DFT results

According to r2SCAN, Y3Te2S2 (C2/m) has a cell volume V (14 atoms) of 392.8 Å³. According to r2SCAN, Co4Pt3Mn2 (C2/m) has a volume of the unit cell (Z = 2) of 240.5 Å³ and a volume per atom of 13.36 Å³. According to SevenNet-l3i5 (machine-learned potential), ZrGa2Al (Fm-3m) has a cell volume V (Z = 4) of 289.2 Å³ and a volume per atom of 18.07 Å³. At the r2SCAN level, Fe4NiPt (Pmmm) shows a cell volume V (6 atoms) of 74.94 Å³. According to PET-OMAD-S (machine-learned potential), PdTeSe (P3m1) has a unit cell volume (3 atoms) of 63.91 Å³. According to r2SCAN, Sr3Au4 (Immm) has a volume of the unit cell of 392.8 Å³, a number of atoms in the cell of 14 and a volume per atom of 28.06 Å³. At the r2SCAN level, Ti2MoGe2 (P4/mbm) shows a conventional cell volume (10 atoms) of 155.6 Å³. According to PBEsol, Ag2Te2Se (C2/m) has a unit-cell volume of 251.5 Å³ and a number of atoms in the cell of 10. At the r2SCAN level, SnPbSi4C2Ge4 (Cm) shows a cell volume of 478.1 Å³ and a number of atoms in the cell of 24. At the PBEsol level, Al3GaN3As (Amm2) shows a unit-cell volume (Z = 2) of 210.1 Å³. At the PET-OMat-S (machine-learned potential) level, Mn3CoPd2 (P4/mmm) shows a unit-cell volume (6 atoms) of 84.03 Å³. At the HSE06 level, Ba3Cu2Cd2As4 (P-3m1) shows a unit cell volume (11 atoms) of 290.5 Å³. At the r²SCAN+rVV10 level, SnSe5 (C2/m) shows a cell volume V (Z = 2) of 304.0 Å³ and a volume per atom of 25.33 Å³. At the PBEsol level, Zr4AlIn (P-6m2) shows a volume of the conventional unit cell of 125.0 Å³ and a number of formula units Z of 1. At the r2SCAN level, LaVN3 (P1) shows a cell volume V (Z = 2) of 144.4 Å³ and a volume per atom of 14.44 Å³. At the PBE level, TaNb3O10 (Pm) shows a conventional cell volume (14 atoms) of 248.2 Å³ and a volume per atom of 17.73 Å³. According to revTPSS, copper(II) aluminate spinel has a cell volume (Z = 8) of 530.3 Å³ and a volume per atom of 9.470 Å³. At the SevenNet-0 (machine-learned potential) level, LaPtSbO6 (P312) shows a cell volume V of 129.2 Å³, a number of formula units Z of 1 and a volume per atom of 14.35 Å³. At the rev-vdW-DF2 level, TaV3O8 (R-3) shows a unit cell volume (hexagonal axes, Z = 3) of 344.0 Å³. At the r²SCAN+rVV10 level, orthorhombic calcium zirconium oxide (Pnma) shows a unit-cell volume of 256.0 Å³ and a number of formula units Z of 4. According to PBE, NaScTi2O6 (I-42m) has a volume of the unit cell (20 atoms) of 217.7 Å³ and a volume per atom of 10.89 Å³. At the HSE06 level, Ni3PtN (Pm-3m) shows a volume of the unit cell of 53.19 Å³, a number of formula units Z of 1 and a volume per atom of 10.64 Å³. According to PET-MAD-S 1.6 (machine-learned potential), HfNbC2 (P4/mmm) has a unit cell volume (Z = 1) of 47.02 Å³. At the r²SCAN+rVV10 level, Ba4Pt2Si (I-42d) shows a unit-cell volume (28 atoms) of 916.4 Å³. According to r2SCAN, Ca3HgZn2Te6 (P3m1) has a volume of the conventional unit cell of 444.5 Å³ and a number of atoms in the cell of 12. According to r2SCAN, LaAg4Zn2 (I4/mmm) has a cell volume V (Z = 2) of 266.7 Å³. According to r²SCAN+D3(BJ), IBrCl2 (P-1) has a unit cell volume (8 atoms) of 255.1 Å³. At the GFN1-xTB (tight binding) level, InGa5Sc2N8 (P-42m) shows a conventional cell volume of 190.9 Å³, a number of formula units Z of 1 and a volume per atom of 11.93 Å³. At the r2SCAN level, Ag2B (P-3m1) shows a unit cell volume of 84.42 Å³ and a number of atoms in the cell of 6. At the PBE level, CrN (P63mc) shows a volume of the unit cell (Z = 8) of 131.0 Å³. According to r²SCAN+rVV10, La2S3 (lanthanum(III) sulfide) (C2/m) has a conventional cell volume (Z = 4) of 623.6 Å³. At the r²SCAN+U+rVV10 level, MnCl2 (manganese dichloride) (P-1) shows a cell volume (18 atoms) of 402.1 Å³.